Computed values

GGA-PBEsol run on orthorhombic GdYGe₂ (Amm2) (remark: another spin order may be lower) finished: magnetic moment per formula unit = 7.17 μB
GGA-PBE run on MnCuSb (F-43m) (remark: not the ground state) finished: magnetic moment per formula unit = 4.50 μB
GGA-PBEsol run on rhombohedral Pd₄CoCu₃O₈ (R-3m) (remark: another spin order may be lower) finished: magnetic moment per formula unit = 1.05 μB
r²SCAN run on triclinic Ba₂Ru₇O₁₈ (P-1) finished: magnetic moment per formula unit = 0.00 μB
r²SCAN run on alpha-copper(II) pyroarsenate finished: magnetic moment per formula unit = 0.00 μB
PBE0 run on KPbF3 (Cmc21) finished: magnetic moment per formula unit = 0.00 μB
HSE run on La5Sc3O12 (P-1) finished: magnetic moment per formula unit = 0.00 μB
HSE run on BSe (P-3m1) finished: magnetic moment per formula unit = 0.00 μB
r²SCAN run on orthorhombic SrCuN (Pnma) finished: magnetic moment per formula unit = 0.00 μB
GGA-PBEsol run on cubic WCo (Pm-3m) (remark: not the ground state) finished: magnetic moment per formula unit = 1.57 μB
r²SCAN run on tetragonal NbMo₄Ni₄P₄ (I4/m) finished: magnetic moment per formula unit = 0.00 μB
r2SCAN+rVV10 run on Li2Ga7 (C2/m) finished: magnetic moment per formula unit = 0.00 μB
r2SCAN+rVV10 run on orthorhombic KPdPuSe₃ (Cmcm) finished: magnetic moment per formula unit = 0.00 μB
r²SCAN run on tetragonal SrMnCuAs₂ (I-4m2) finished: magnetic moment per formula unit = 4.0 μB
r²SCAN run on hexagonal Re₆OsB₃ (P6₃mc) finished: magnetic moment per formula unit = 0.00 μB
r²SCAN run on tetragonal Sr₂Fe₂OSe₂F₂ (I4/mmm) (remark: other calculations of this phase find no net moment) finished: magnetic moment per formula unit = 8.00 μB